{"formula": "KBaAs", "sg": "F-43m", "xc": "PBEsol", "cell volume V (12 atoms) [Å³]": 457.7}
{"formula": "Cs4RuO4", "sg": "I4/m", "xc": "r2SCAN", "remark": "not the ground state", "cell volume V (18 atoms) [Å³]": 442.8}
{"formula": "cubic indium gallium antimonide In₃GaSb₄", "sg": "P4̄3m", "xc": "LDA", "cell volume V (8 atoms) [Å³]": 258.7}
{"formula": "cubic intermetallic YIr₃", "sg": "Pm3̄m", "xc": "r2SCAN", "cell volume V [Å³]": 65.48, "number of atoms in the cell": 4, "volume per atom [Å³]": 16.37}
{"formula": "rhombohedral cesium niobium chloride CsNbCl₆", "sg": "R3̄", "xc": "PBE", "cell volume V (hexagonal axes, 24 atoms) [Å³]": 808.8}
{"formula": "CsRbSr2P2", "sg": "P4mm", "xc": "PBEsol+D3", "cell volume V [Å³]": 215.4, "number of formula units Z": 1, "volume per atom [Å³]": 35.91}
{"formula": "rhombohedral intermetallic Sc₄PtNi₂Ga", "sg": "R3̄m", "xc": "vdW-DF-cx", "cell volume V (hexagonal axes) [Å³]": 399.7, "number of formula units Z": 3, "volume per atom [Å³]": 16.65}
{"formula": "tetragonal scandium zinc aluminum carbide ScZnAlC₂", "sg": "P4̄m2", "xc": "MACE-MPA-0 (machine-learned potential)", "cell volume V [Å³]": 67.75, "number of formula units Z": 1}